LiGaCrO4 (C2/c, no. 15) by r2SCAN+U => chromium site moment 1.75 Bohr magnetons
CsCl-type YbIr by r²SCAN => ytterbium site moment 0.63 Bohr magnetons
Fe5Pd6Cu (Immm, no. 71) by r²SCAN => copper site moment 0.05 Bohr magnetons
CrO2 (Pnma, no. 62) by r2SCAN+U => chromium site moment 1.88 Bohr magnetons
K3Tl2CaO6 (C2/m, no. 12) by r²SCAN => thallium site moment 0.03 Bohr magnetons
MnPd2Cu (Fm-3m, no. 225) by r²SCAN => manganese site moment 4.12 Bohr magnetons, palladium site moment 0.20 Bohr magnetons
Al3Np(BO3)4 (C2, no. 5) by r²SCAN => neptunium site moment 3.45 Bohr magnetons
Cs2Zn3NpF12 (R-3m, no. 166) by r2SCAN+U => neptunium site moment 2.58 Bohr magnetons
CrRuO4 (I41md, no. 109) by r2SCAN+U => chromium site moment 2.22 Bohr magnetons, ruthenium site moment -1.36 Bohr magnetons
CsZnCrSe3 (P21/m, no. 11) by r2SCAN+rVV10 => chromium site moment 2.95 Bohr magnetons
CaZr2Zn9 (R-3m, no. 166) by r²SCAN => zirconium site moment 0.56 Bohr magnetons
ZrCo4Pd (F-43m) by r²SCAN => zirconium site moment -0.41 Bohr magnetons, cobalt site moment 1.84 Bohr magnetons, palladium site moment 0.10 Bohr magnetons